## BaAu₂NbS₄ (Cm, no. 8)
PET-OMat, harmonic, on a structure that the potential relaxed and DFT didn't results
frequency of the softest zone-centre optic mode with a machine-learning interatomic potential (negative when imaginary): 7 cm⁻¹
ML-potential frequency of the top Gamma-point phonon excluding the LO shift: 407 cm⁻¹
phonon ω_min over cell-doubling q (ML potential, < 0 if imaginary): 4 cm⁻¹
MLIP minimum phonon frequency ω_min (negative if imaginary, otherwise 0): 0 cm⁻¹
phonon ω_max (MLIP): 407 cm⁻¹
first moment of the normalised phonon DOS from a machine-learned potential: 179 cm⁻¹

## Hf₃Fe₇Co₂ (R3̄m, no. 166)
r2SCAN results
mean atomic volume: 13.8 Å^3/atom

## NaAgMnBr6 (P312)
HSE06 results
calculated energy gap: 0.62 eV

## TcIBr₃ (Cc, no. 9)
r2SCAN+rVV10 results
Tc 4d electron count per atom (filled states): 5.5
Tc 4d-band center vs. VBM (occupied states): -2.89 eV
I 5p electron count per atom (filled states): 5.1
I 5p-band center vs. VBM (occupied states): -1.50 eV
Br 4p electron count per atom (filled states): 5.2
Br 4p-band center vs. VBM (occupied states): -2.70 eV

## K₂Li₂PaSe₄ (C2/m, no. 12)
r2SCAN+rVV10 results
electron effective mass: 6.90 mₑ

## Hg4TeSe2S (I-42m), holes
r2SCAN with spin–orbit coupling results
remark: The undoped crystal's own electrons and holes change the coefficient by 10 μV/K or more up to 10¹⁹ per cm³ at 300 K, up to 10²⁰ at 600 K and up to 10²⁰ at 900 K, and the second set's often at heavier doping and lower temperature too. Those values, of which some even have their sign reversed, hang on the gap, and on giving electrons and holes the same relaxation time. r2SCAN usually makes a gap too narrow. HSE06 gives these bands a gap of 0.03 eV
highest power factor normalised by the relaxation time at 300 K with a Seebeck coefficient of magnitude no less than 100 microvolts per K: 5.4 ×10¹⁰ W/(m K² s)
highest power factor normalised by the relaxation time at 600 K with a Seebeck coefficient of magnitude no less than 100 microvolts per K: 24 ×10¹⁰ W/(m K² s)

## Cd₃Se₂Te (C222, no. 21)
r2SCAN results
crystallographic density D_x: 5.582 g/cm^3
nearest-neighbor distance averaged over all atoms: 2.691 angstrom
unit cell dimension a: 6.282 angstrom
unit-cell parameter b: 18.81 angstrom
c: 6.270 angstrom
mean Cd-site bond distance (CN = 4): 2.719 angstrom

## Tl2(IO3)3 (P-1), interstitial H
r2SCAN with HSE06 band edges results
number of unpaired electrons in the +1 charge state: 0.00
number of unpaired electrons in the 0 charge state: 1
number of unpaired electrons in the -1 charge state: 0.00